Q: What does r²SCAN give for the (118) surface of tetragonal TaNb2Ni9 (space group I4/mmm) (non-spin-polarized)?
A: The surface energy is 2.62 J/m².

Task: estimate the r²SCAN result for the (111) surface of orthorhombic BaAu (space group Cmcm).
Answer: surface energy 0.47 J/m²

Q: What does r²SCAN give for the (111) surface of SrNiO2 (space group Pnma) (no spin)?
A: The surface energy is 1.13 J/m².

Q: What does r2SCAN+SOC give for the (10-10) surface of hexagonal KTl (space group P6_3/mmc) (film thickness 13.9 Å) (remark: doubtful: it includes the strain energy of another functional's geometry)?
A: The surface energy is 0.36 J/m².

Task: estimate the r2SCAN+rVV10 result for the (010) surface of monoclinic Mg2HgTe3 (space group Cc) (top layer MgHgTe2, then Mg2Te2).
Answer: surface energy 0.36 J/m²

Q: What does r²SCAN give for the (100) surface of Y2MgSe4 (space group Fd-3m)?
A: The surface energy is 0.55 J/m².

Task: estimate the r²SCAN result for the (121) surface of orthorhombic Y5In2O2 (space group Imma).
Answer: surface energy 0.99 J/m²

Task: estimate the SOGGA result for the (0001) surface of rhombohedral FeRh4Si2 (space group R-3m) (film thickness 13.3 Å) (remark: doubtful: it includes the strain energy of another functional's geometry).
Answer: surface energy 2.08 J/m²

Task: estimate the PBEsol+SOC result for the (001) surface of monoclinic MnSbTe (space group P2_1/c) (film thickness 5.9 Å).
Answer: surface energy 0.46 J/m²

Task: estimate the r²SCAN result for the (102) surface of tetragonal Ca2AgFeO3Se (space group P4/nmm) (top layer half a layer of O, then Fe, half a layer of O and Ca).
Answer: surface energy 0.75 J/m²

Q: What does r²SCAN give for the (102) surface of tetragonal CuHgZnScTe4 (space group I-4)?
A: The surface energy is 0.26 J/m².

Q: What does r²SCAN give for the (10-10) surface of trigonal Pd2In3 (space group P-3m1) (top layer half a layer of In, then PdIn)?
A: The surface energy is 1.03 J/m².

Task: estimate the r2SCAN+rVV10 result for the (0001) surface of K4BeP2 (space group R-3m).
Answer: surface energy 0.25 J/m²

Q: What does r²SCAN give for the (02-21) surface of rhombohedral LiNbO3 (space group R3c)?
A: The surface energy is 1.17 J/m².

Task: estimate the r²SCAN result for the (0001) surface of Na2BiSbO6 (space group R3).
Answer: surface energy 0.34 J/m²

Task: estimate the BEEF-vdW result for the (100) surface of tetragonal HfZrTa2Si2 (space group I4mm) (film thickness 7.6 Å).
Answer: surface energy 2.54 J/m²